Calculated properties

SrTl2LiBr5 (space group Cmc2_1)
functional: r2SCAN+rVV10
cell volume V: 1134 Å³
number of formula units Z: 4

CaSiO2S (space group P4mm)
functional: AM05
unit-cell volume: 66.38 Å³
number of formula units Z: 1
volume per atom: 13.28 Å³

GaCoMnNb (space group I-4m2)
functional: DFT-r2SCAN
cell volume V (Z = 2): 109.0 Å³
volume per atom: 13.63 Å³

YAlIn2N4 (space group P-42m)
functional: DFT-HSE06
unit cell volume (8 atoms): 116.9 Å³

Ti3SiO6 (space group Pbcm)
functional: r2SCAN+U
unit cell volume: 430.8 Å³
number of formula units Z: 4

L12 MnNi3 (space group Pm-3m)
functional: DFT-PBE
unit cell volume (4 atoms): 45.34 Å³

Pb4S3Te (space group C2/m)
functional: DFT (LDA)
volume of the conventional unit cell: 433.0 Å³
number of formula units Z: 2

NbSiC2 (space group P-4m2)
functional: DFT-PBE
cell volume V (4 atoms): 49.96 Å³